formula, space group, case, theory, remark, result
tetragonal yttrium thiophosphate, I4_1/acd, "Ca-for-Y substitution, at (0, 0.25, 0.38), Wyckoff 8a", r²SCAN with HSE06 band edges, -, acceptor level (0/-1) above Ev 0.62 eV; acceptor level (0/-1) below Ec 2.59 eV
orthorhombic Al1 In2 N3, Cmc2_1, "N vacancy, Wyckoff site 8b, x = 0.15, y = 0.18, z = 0.6", r²SCAN with HSE06 band edges, -, triple donor level (+3/+2) above Ev 0.34 eV; triple donor level (+3/+2) below Ec 1.73 eV; double donor level (+2/+1) above Ev 0.44 eV; double donor level (+2/+1) below Ec 1.62 eV; donor level (+1/0) above Ev 2.04 eV; donor level (+1/0) below Ec 0.02 eV
TeSeO4, Cc, Al on Te's site, HSE06, -, transition level (-1/-3) above Ev 2.88 eV; transition level (-1/-3) below Ec 1.31 eV
PbFCl-type NdSF, -, P-for-S substitution, HSE06, 4f levels left out, transition level (+3/+1) above Ev 0.87 eV; transition level (+3/+1) below Ec 1.29 eV; transition level (+1/-1) above Ev 1.48 eV; transition level (+1/-1) below Ec 0.68 eV
rhombohedral Sb2 Se2 Te1, R3m, F-for-Te substitution, r²SCAN+rVV10 with HSE06 band edges, -, transition level (+1/-1) above Ev 0.52 eV; transition level (+1/-1) below Ec 0.12 eV
Zn4TeSe3, P-43m, Al on Zn's site, r²SCAN+rVV10 with HSE06 band edges, -, donor level (+1/0) above Ev 2.11 eV; donor level (+1/0) below Ec 0.02 eV
delta-strontium metasilicate, -, "Si vacancy, Wyckoff 2i, at 0.38 0.66 0.71 in direct coordinates", HSE06, -, transition level (-2/-4) above Ev 4.34 eV; transition level (-2/-4) below Ec 1.85 eV
monoclinic Ba2 La1 Nb1 O6, C2/m, K-for-Ba substitution, DD-RSH-CAM, -, transition level (+1/-1) above Ev 1.83 eV; transition level (+1/-1) below Ec 3.91 eV
orthorhombic barium disilicate, Pnma, H interstitial, HSE06, -, transition level (+1/-1) above Ev 4.49 eV; transition level (+1/-1) below Ec 2.12 eV
beta-silicon nitride, P6_3/m, vacancy–C complex (V_N–C_N), HSE06, C_N–v_N(-4) may not be converged; at or just beyond a band edge in HSE06, transition level (-3/-4) above Ev 5.89 eV; transition level (-3/-4) below Ec -0.12 eV
orthorhombic Cl1 O3 Se1 Sm1, Pnma, O self-interstitial, r²SCAN with HSE06 band edges, further charges may be stable; 4f levels left out, double acceptor level (-1/-2) above Ev 3.00 eV; double acceptor level (-1/-2) below Ec 3.04 eV
orthorhombic Au1 Cu1 In2 S4, Fmm2, H interstitial, r²SCAN with HSE06 band edges, -, transition level (+1/-1) above Ev 1.59 eV; transition level (+1/-1) below Ec 0.16 eV
monoclinic potassium germyl, P2_1/m, Ge vacancy, HSE06, -, transition level (+2/0) above Ev 1.27 eV; transition level (+2/0) below Ec 1.84 eV
orthorhombic boron thiophosphate, I222, Be-for-B substitution, r²SCAN+rVV10 with HSE06 band edges, further charges may be stable, acceptor level (0/-1) above Ev 0.94 eV; acceptor level (0/-1) below Ec 2.14 eV
hexagonal cadmium selenide, -, Se vacancy, DD-RSH-CAM, further charges may be stable, transition level (+2/0) above Ev 1.40 eV; transition level (+2/0) below Ec 0.70 eV
cinnabar-type mercury selenide, -, Se-on-Hg antisite, DD-RSH-CAM, further charges may be stable, double donor level (+2/+1) above Ev 0.30 eV; double donor level (+2/+1) below Ec 1.18 eV; donor level (+1/0) above Ev 0.40 eV; donor level (+1/0) below Ec 1.08 eV
trigonal lithium hexafluorohafnate, P-31m, F vacancy, r²SCAN with HSE06 band edges, further charges may be stable, donor level (+1/0) above Ev 7.58 eV; donor level (+1/0) below Ec 2.33 eV; acceptor level (0/-1) above Ev 8.84 eV; acceptor level (0/-1) below Ec 1.07 eV
orthorhombic Ba1 N8 Si6, Imm2, "N vacancy, direct coordinates 0.22 0 0.54, Wyckoff symbol 4c", HSE06, -, double acceptor level (-1/-2) above Ev 4.27 eV; double acceptor level (-1/-2) below Ec 0.25 eV
cubic antiperovskite Ca3GeO, -, H interstitial, DD-RSH-CAM, -, donor level (+1/0) above Ev 0.34 eV; donor level (+1/0) below Ec 0.00 eV
tetragonal ordered Mg0.5Cd0.5Se, P-4m2, Se-on-Cd antisite, HSE06, further charges may be stable, double donor level (+2/+1) above Ev 0.32 eV; double donor level (+2/+1) below Ec 2.17 eV; donor level (+1/0) above Ev 0.70 eV; donor level (+1/0) below Ec 1.80 eV; transition level (0/-2) above Ev 2.05 eV; transition level (0/-2) below Ec 0.45 eV
monoclinic hafnium oxide, -, Li–Lu complex (Li_i–Lu_Hf), PBE0, -, donor level (+1/0) above Ev 0.64 eV
Mg6GeO8, Fm-3m, Mg on Ge's site, HSE06, further charges may be stable, double acceptor level (-1/-2) above Ev 1.93 eV; double acceptor level (-1/-2) below Ec 4.26 eV
Sc4SeS5, C2/m, "Mg on Sc's site, site 4i at 0.49 0 0.73", r²SCAN with HSE06 band edges, further charges may be stable, acceptor level (0/-1) above Ev 0.30 eV; acceptor level (0/-1) below Ec 0.69 eV
hexagonal Se1 Te2, P6_3mc, F-for-Se substitution, HSE06, -, donor level (+1/0) above Ev 0.80 eV; donor level (+1/0) below Ec 0.00 eV
pyrite-type MgSe2, Pa-3, O-for-Se substitution, HSE06, -, acceptor level (0/-1) above Ev 1.35 eV; acceptor level (0/-1) below Ec 1.29 eV; double acceptor level (-1/-2) above Ev 1.42 eV; double acceptor level (-1/-2) below Ec 1.22 eV
triclinic Mg4 N4 Zr1, P-1, Zr self-interstitial, r²SCAN with HSE06 band edges, further charges may be stable, transition level (+4/+3) above Ev 1.59 eV; transition level (+4/+3) below Ec 0.82 eV
cubic Ag3 Ge3 P6 Sn2, I-43m, O-for-P substitution, r²SCAN with HSE06 band edges, -, acceptor level (0/-1) above Ev 0.02 eV; acceptor level (0/-1) below Ec 0.48 eV
monoclinic Ge1 O6 Se2, P2_1/c, "F-for-O substitution, atomic position 4e: 0.29, 0.71, 0.59", HSE06, -, donor level (+1/0) above Ev 2.75 eV; donor level (+1/0) below Ec 3.08 eV; acceptor level (0/-1) above Ev 4.21 eV; acceptor level (0/-1) below Ec 1.62 eV
monoclinic B1 Na3 P2, P2_1/c, H interstitial, HSE06, -, transition level (+1/-1) above Ev 1.01 eV; transition level (+1/-1) below Ec 1.60 eV
tetragonal Al2 Bi1 S4, P4/nnc, H interstitial, r²SCAN with HSE06 band edges, -, transition level (+1/-1) above Ev 2.22 eV; transition level (+1/-1) below Ec 1.15 eV
B1 magnesium oxide, -, Ti–Na complex (Ti_Mg–Na_Mg), r²SCAN, -, donor level (+1/0) above Ev 3.04 eV; acceptor level (0/-1) above Ev 4.67 eV
AgBS2, R3c, "S vacancy, site 18b at 0.04 0.25 0.64", r²SCAN with HSE06 band edges, -, transition level (+2/0) above Ev 0.16 eV; transition level (+2/0) below Ec 2.88 eV; acceptor level (0/-1) above Ev 2.47 eV; acceptor level (0/-1) below Ec 0.57 eV; double acceptor level (-1/-2) above Ev 2.92 eV; double acceptor level (-1/-2) below Ec 0.11 eV